r²SCAN gives tetragonal MoB a ΔSC of 0.099 meV, a London magnetic penetration depth of 42 nm, a coherence length ξ of 950 nm, a renormalized Sommerfeld coefficient γ0(1 + λep) of 2.0 mJ/(K² mol of formula units), a N_↑(EF) + N_↓(EF) of 0.31 per eV per atom and a plasma frequency ωp of 5.6 eV. Experimentally, MoB (phase not stated) has a Sommerfeld coefficient of 2.32 mJ/(mol K²).